First-principles data

* CdAuNi₂ (P4/mmm), +1% [100] uniaxial strain, lateral dimensions fixed: r2SCAN+SOC density of states within about 0.2 eV of the Fermi energy 0.940 states/eV per atom, Fermi-surface average of v_F 2.836 10⁵ m/s, strain energy 0.937 meV per atom, stress along the uniaxial loading direction (positive for tension) 2.140 GPa